DFT (PBEsol) gives Ge5Si5C2 (space group Cm) (uniaxial ε_[010] = +2.4%, ε_⊥ = 0) a DOS within ~0.4 eV of E_F of 0.167 states/eV per atom, an E(ε) − E(0) of 3.931 meV atom⁻¹ and a uniaxial stress (+ tensile, − compressive) of 3.187 GPa.
r2SCAN with spin–orbit coupling gives holes in HgCd2Se3 (space group Cc) (remark: The undoped crystal's own electrons and holes change the coefficient by 10 μV/K or more up to 10¹⁸ per cm³ at 600 K and up to 10¹⁹ at 900 K, and the second set's often at heavier doping and lower temperature too. Those values, of which some even have their sign reversed, hang on the gap, and on giving electrons and holes the same relaxation time. r2SCAN usually makes a gap too narrow. HSE06 gives these bands a gap of 0.81 eV) a maximum power factor per unit relaxation time (PF/τ) at 300 K of 7.7 ×10¹⁰ W/(m K² s), a maximum power factor per unit relaxation time (PF/τ) at 600 K of 26 ×10¹⁰ W/(m K² s) and a maximum power factor per unit relaxation time (PF/τ) at 900 K of 46 ×10¹⁰ W/(m K² s).